Simulation summary

With r²SCAN+rVV10, we obtain for RbHoSiSe4 in P21/m a unit-cell volume of 393.4 Å³ and a number of formula units Z of 2.

Calculations on hexagonal ScRuSi with DFT-r2SCAN yield a unit-cell volume of 138.2 Å³, a number of formula units Z of 3 and a volume per atom of 15.35 Å³.

With BLYP, we obtain for A15 Mo3Ga in Pm-3n a unit-cell volume (Z = 2) of 127.9 Å³ and a volume per atom of 15.99 Å³.

With r²SCAN+U, we obtain for Mn2VF6 in P-31m a unit-cell volume (Z = 1) of 113.4 Å³.

Calculations on L10 FeNi in P4/mmm with DFT-PBEsol yield a unit-cell volume (Z = 1) of 21.56 Å³ and a volume per atom of 10.78 Å³.

Calculations on CaAgP in P-62m with PET-OMat-S (machine-learned potential) yield a unit-cell volume of 181.9 Å³, a number of formula units Z of 3 and a volume per atom of 20.22 Å³.

With DFT-r2SCAN, we obtain for CaHoTl2 in P4/mmm a unit-cell volume of 109.4 Å³, a number of formula units Z of 1 and a volume per atom of 27.34 Å³.

With HSE06+D3, we obtain for C4H6N2Te3 in P21/c a unit-cell volume (120 atoms) of 1967 Å³.

With DFT-PBEsol, we obtain for BaAg2HfSe3S in P1 a unit-cell volume of 210.7 Å³ and a number of atoms in the cell of 8.

With EAM (force field), we obtain for orthorhombic TaNi3 a unit-cell volume of 95.45 Å³ and a number of formula units Z of 2.

With DFT-r2SCAN, we obtain for La4Sn5Si2 in P2/m a unit-cell volume of 309.0 Å³ and a number of atoms in the cell of 11.

Calculations on rock-salt YN in Fm-3m with DFT-PBEsol yield a unit-cell volume of 114.0 Å³ and a number of formula units Z of 4.